Simulation summary

Compound  Symmetry  Functional  Remark  Result
FIPbSSr  #129  HSE06 with spin-orbit coupling  -  ΔE_g (smallest vertical gap minus band gap, HSE06 with SOC) 0.00 eV
N6Nb5  #193  r2SCAN  -  ħω_p (intraband, unscreened) 2.81 eV; minimum unscreened ħω_p over polarizations 2.66 eV; position of the lowest plasmon resonance 15.59 eV; fraction of incident sunlight absorbed by an opaque specimen 52 %; T_vis of a 10 nm film 26 %; bandwidth of hyperbolic dispersion 0.00 eV
F6Mg2Zn  #164  r2SCAN  -  bulk modulus B 79 GPa
As2CeCu2Li  #164  r2SCAN  -  crystallographic density D_x 6.79 g/cm^3; formation energy with respect to competing phases -23 meV atom⁻¹; cohesion energy 4.01 eV per atom; DOS at the Fermi level 0.08 per eV per atom
LaLuP2  #74  PBEsol  -  energy relative to the ordered R-3m structure 36.83 meV atom⁻¹
Cl4CoTl2  #11  r2SCAN+U+rVV10  -  mean Bader atomic volume of thallium 30.6 Å³; mean Bader atomic volume of cobalt 12.2 Å³; mean Bader atomic volume of chlorine 30.3 Å³
Ba3Ga2SiSn  #44  r2SCAN  -  mean Bader effective charge Q_B of Ba 1.18 e; mean Bader effective charge Q_B of Ga -0.50 e; mean Bader effective charge Q_B of Sn -1.23 e; mean Bader effective charge Q_B of Si -1.31 e
non-crystalline HfO2-Y2O3-ZrO2 (molar ratio 84.3:8.1:7.6)  -  r2SCAN+rVV10  a learned potential made the glass  harmonic specific heat at 100 K 0.125 J/g·K; harmonic specific heat at 150 K 0.186 J/g·K; harmonic specific heat at 200 K 0.233 J/g·K; harmonic specific heat at 250 K 0.269 J/g·K; harmonic specific heat at 300 K 0.294 J/g·K; harmonic specific heat at 400 K 0.327 J/g·K
ullmannite-type IrSbSe  #198  HSE06  -  300 K lattice thermal conductivity (LTC) along a from the Peierls–Boltzmann equation using HSE06 21.21 W m⁻¹ K⁻¹; BTE-calculated LTC along the b axis at 300 K using HSE06 21.21 W m⁻¹ K⁻¹; κ_L along c at 300 K (HSE06, phonon BTE) 21.21 W m⁻¹ K⁻¹; phonon mean-free-path at a normalised accumulated thermal conductivity of 0.5 at 300 K (Peierls–Boltzmann equation, HSE06) 169.4 nm; mean lattice contribution to the thermal conductivity at 300 K with all elements monoisotopic (Boltzmann equation, HSE06) 21.69 W m⁻¹ K⁻¹; Γ_4ph/Γ_total of heat-carrying modes (300 K, BTE, HSE06) 1.7 %
Li5O5Sb  #12  r2SCAN  -  pressure derivative of the band gap 48.7 meV/GPa; calculated band gap volume deformation potential -4.96 eV; calculated hydrostatic deformation potential of the lowest direct gap (dE/d ln V) -6.10 eV; bulk modulus B 102 GPa
WPt2  Cmcm  r2SCAN  -  imaginary dielectric function ε_2 (interband only) at 3 eV 32; imaginary dielectric function ε_2 (interband only) at 5 eV 12
PtS4Sc2  #2  r2SCAN+rVV10  -  calculated band-gap energy 0.59 eV
YNiZn4  P-6m2  r2SCAN  -  E_f -0.38 eV per atom
HgPdSm  #189  r2SCAN  -  density of states at the Fermi energy 0.69 per eV per atom
rock-salt HgS  #225  r2SCAN  -  shear modulus G 13 GPa; Young's modulus of elasticity 36 GPa
HfPbSe4Tl2  #15  r2SCAN+rVV10  -  mean Bader atomic volume of thallium 30.1 Å³; mean Bader atomic volume of lead 25.1 Å³; mean Bader atomic volume of hafnium 13.7 Å³; mean Bader atomic volume of selenium 31.2 Å³